formula	space group	method	VB1–VB2 splitting [eV]
Rb2AgRhBr6	No. 164	r²SCAN+rVV10	0.00
C14H18O3	No. 4	r²SCAN+rVV10	0.00
Nb3SBrCl6	No. 156	r²SCAN+rVV10	0.02
Li2DyIO6	No. 148	DFT (r2SCAN)	0.00
Cs2Tl2TeSe2	No. 12	r²SCAN+rVV10	0.05
C4H5N3	No. 36	r²SCAN+rVV10	0.00
Fr2RbZrOF5	No. 107	DFT (r2SCAN)	0.00
SnP2O6	Cc	DFT (r2SCAN)	0.22